Compound	Space group	Theory	Result
KNaSi7	No. 156	PET-OMat-S (machine-learned potential)	unit cell volume (9 atoms) 179.9 Å³; volume per atom 19.99 Å³
La2O	No. 166	r²SCAN	unit cell volume (hexagonal axes, 9 atoms) 235.8 Å³
AlAu2Cd	No. 123	PBEsol	unit cell volume (4 atoms) 68.20 Å³
GeO3Sn	No. 38	PET-OMat-S (machine-learned potential)	unit cell volume (Z = 2) 139.2 Å³
PbFCl-type BiBrO	-	SevenNet-l3i5+D3(BJ) (machine-learned potential)	unit cell volume (6 atoms) 123.9 Å³
BaSrZr2O6	Imm2	BLYP	unit cell volume (20 atoms) 302.5 Å³; volume per atom 15.12 Å³
Ag2Pd3Pt3	No. 10	r2SCAN+D3(BJ)	unit cell volume (Z = 1) 121.8 Å³; volume per atom 15.23 Å³
B5Co4Ir2Mn	No. 164	r²SCAN	unit cell volume 115.6 Å³; number of atoms in the cell 12; volume per atom 9.630 Å³